Computed values

[r²SCAN] Pd2PtAs (space group Pnma): unit cell volume (16 atoms) = 252.5 Å³
[r²SCAN] Sc5MgAg3 (space group P63/mcm, No. 193): unit cell volume (Z = 2) = 382.3 Å³
[SevenNet-0 (machine-learned potential)] Zr4CrC2N3 (space group I4/mmm, No. 139): unit cell volume (Z = 2) = 240.7 Å³, volume per atom = 12.04 Å³
[HSE] NbRhNi4 (space group F-43m): unit cell volume (24 atoms) = 284.8 Å³
[HSE] SrAgP (space group P-6m2): unit cell volume (3 atoms) = 71.22 Å³, volume per atom = 23.74 Å³
[PET-OMAD-S+D3(BJ) (machine-learned potential)] AgBiS2 (space group R-3m, No. 166): unit cell volume (hexagonal axes) = 243.9 Å³, number of atoms in the cell = 12
[HSE] Sr2P (space group I41/amd): unit cell volume (12 atoms) = 492.0 Å³
[GGA-PBEsol] ordered CdSe0.25Te0.75 (space group R3m, No. 160): unit cell volume (hexagonal axes, 24 atoms) = 788.6 Å³
[PET-OMAD-S (machine-learned potential)] Ti2Si3C5 (space group R3m, No. 160): unit cell volume (hexagonal axes) = 340.6 Å³, number of atoms in the cell = 30
[HSE] YAu3Ge (space group P4mm, No. 99): unit cell volume = 101.9 Å³, number of formula units Z = 1, volume per atom = 20.37 Å³
[MACE-MPA-0 (machine-learned potential)] Ag3AuHg4S4 (space group P-1): unit cell volume = 315.5 Å³, number of formula units Z = 1
[LDA] SnBi4Te7 (space group P-3m1, No. 164): unit cell volume = 391.7 Å³, number of formula units Z = 1, volume per atom = 32.64 Å³